Q: What does r2SCAN with HSE06 band edges give for the V_Ho defect in M-type holmium tantalate?
A: The zero phonon line (electron capture at charge -2) is 4.35 eV, the relaxation energy (electron capture at charge -2) is 1.40 eV, the mean phonon energy (electron capture at charge -2) is 45 meV, the lower bound on the Huang Rhys factor (electron capture at charge -2) is 31.0, the classical barrier to nonradiative capture (electron capture at charge -2) is 1.56 eV and the emission peak if radiative (electron capture at charge -2) is 2.95 eV.

Q: What does DFT (r2SCAN) give for PdCuAuIn in Pmmm (remark: metallic, and in good metals electrons carry most of the heat)?
A: The electronic thermal conductivity by Wiedemann Franz at 300 K is 79 W/(m K), the bulk over shear modulus is 3.99, the longitudinal sound speed is 3.90 km/s, the transverse sound speed is 1.69 km/s, the mean sound speed is 1.91 km/s, the Debye temperature is 226 K and the minimum lattice thermal conductivity is 0.64 W/(m K).

Q: What does r2SCAN with spin–orbit coupling give for electron transport in scheelite-type silver perrhenate?
A: The highest power factor over relaxation time (300 K) is 8.5 ×10¹⁰ W/(m K² s), the highest power factor over relaxation time (600 K) is 18 ×10¹⁰ W/(m K² s) and the highest power factor over relaxation time (900 K) is 27 ×10¹⁰ W/(m K² s).

Task: estimate the DFT (r2SCAN) result for Cr3Ti on top of a-ZrO2 (remark: a learned potential made the glass; this method failed a lab check: effective work function on HfO₂).
Answer: effective work function 3.93 eV

Task: estimate the hybrid DFT (HSE06) result for a (110)-oriented surface of Sc5Rh4Sn in P4/mmm, tetragonal (6.7 Å thin film).
Answer: computed band gap 0.0 eV

Task: estimate the hybrid DFT (HSE06) result for the Y_Sc defect in BaScTe3 in P-1, triclinic (1/6 substitution) (remark: doubtful: it relaxed to a cell whose proportions differ from the given one's by over 8%).
Answer: computed widest gap near the Fermi level 1.930 eV and computed gap between filled and empty levels 1.930 eV

Task: estimate the HSE06 with spin–orbit coupling result for BaSb3 in C2/m, monoclinic.
Answer: undoped conductivity over relaxation time (best conducting, 300 K) 79 ×10¹⁸ per Ω m s, undoped conductivity over relaxation time (best conducting, 600 K) 81 ×10¹⁸ per Ω m s, undoped conductivity over relaxation time (best conducting, 900 K) 86 ×10¹⁸ per Ω m s, undoped conductivity over relaxation time (second, 300 K) 36 ×10¹⁸ per Ω m s, undoped conductivity over relaxation time (second, 600 K) 38 ×10¹⁸ per Ω m s and undoped conductivity over relaxation time (second, 900 K) 40 ×10¹⁸ per Ω m s

Q: What does PET-OMat-S (machine-learned potential) give for BaCaMg2In2 in P-3m1, trigonal?
A: The lowest optical phonon at the zone centre (negative if imaginary) is 57.50 cm⁻¹.